First-principles data

formula  symmetry  theory  result
CrTi(PO4)2  P1  r²SCAN+U  magnetic moment 0.00 μB per formula unit
Lu2GeO5  C2/c  HSE  total spin moment per formula unit 0.00 μB
La3Mn2Si2N3  I4/mmm  r²SCAN  total magnetic moment per formula unit 0.00 μB
Li3PdNp2S6  C2/m  r²SCAN  net magnetic moment 0.00 μB/formula unit